LaZn<sub>2</sub>GeO (Cmcm, No. 63) by DFT-r2SCAN => volume of the conventional unit cell (20 atoms) 342.7 Å³
CuVO<sub>4</sub> (C2/c, No. 15) by r2SCANh => cell volume (24 atoms) 346.6 Å³
NbBe<sub>4</sub>Al (Cmmm, No. 65) by DFT-r2SCAN => cell volume V (Z = 2) 129.4 Å³
TiNiGe (Pnma) by SevenNet-l3i5 (machine-learned potential) => conventional cell volume (12 atoms) 168.1 Å³
Ti2MnFe (P4/mmm) by DFT-r2SCAN => cell volume (4 atoms) 52.12 Å³
Sc<sub>4</sub>RhPd<sub>3</sub> (P4/mmm, No. 123) by DFT-r2SCAN => volume of the unit cell (Z = 1) 140.2 Å³, volume per atom 17.53 Å³
rock-salt LaO by PW91 => conventional cell volume 138.5 Å³, number of atoms in the cell 8, volume per atom 17.32 Å³
NaO<sub>2</sub>Br (P2<sub>1</sub>/c, No. 14) by DFT-r2SCAN => conventional cell volume (16 atoms) 271.0 Å³
CuInSe<sub>2</sub> (R3m, No. 160) by DFT-PBEsol => conventional cell volume (hexagonal axes) 287.6 Å³, number of atoms in the cell 12
LaIrSb (I4<sub>1</sub>md, No. 109) by DFT-r2SCAN => conventional cell volume (Z = 4) 302.6 Å³
BaGeCl<sub>4</sub> (C2/c, No. 15) by vdW-DF-cx => volume of the conventional unit cell 672.5 Å³, number of atoms in the cell 24
K<sub>2</sub>BaMg<sub>2</sub>Pb<sub>5</sub> (Immm, No. 71) by DFT-r2SCAN => cell volume (20 atoms) 696.6 Å³
Nb<sub>2</sub>AlC (Cm, No. 8) by BEEF-vdW => unit cell volume (Z = 2) 117.1 Å³
AlB2-type NbB<sub>2</sub> (P6/mmm, No. 191) by BLYP => unit-cell volume (Z = 1) 28.75 Å³
PbFCl-type GdOCl by DFT-r2SCAN => cell volume (6 atoms) 104.5 Å³, volume per atom 17.41 Å³
BaIrIn<sub>4</sub> (Pmma, No. 51) by DFT-r2SCAN => cell volume V (Z = 2) 307.8 Å³, volume per atom 25.65 Å³